1. NaAgRe2O8 (space group I-4): SevenNet-0 (machine-learned potential) bulk modulus B$_{0}$ 28 GPa
2. YSc2In3N6 (space group P3m1): PET-OMAD-S (machine-learned potential) bulk modulus B$_{0}$ 178 GPa
3. ZrTiC$_{2}$ (space group P4/mmm): GGA-PBEsol bulk modulus B$_{0}$ 243 GPa
4. ilmenite-type MgSnO$_{3}$ (space group R$\bar{3}$): GGA-PBEsol bulk modulus B$_{0}$ 152 GPa
5. rock-salt CaS (space group Fm-3m): GGA-PBE bulk modulus B$_{0}$ 57 GPa; vs experimental value: bulk modulus = 56.7 GPa (oldhamite, isothermal, high-pressure XRD)
6. GaBP$_{2}$ (space group P3m1), (0001) biaxial strain, ε = +1%: GGA-PBEsol bulk modulus B$_{0}$ 105 GPa
7. Cs$_{3}$NaPb$_{8}$O$_{18}$ (space group R$\bar{3}$m): r²SCAN+rVV10 bulk modulus B$_{0}$ 43 GPa
8. CaAuIn2 (space group Cmcm): r²SCAN bulk modulus B$_{0}$ 64 GPa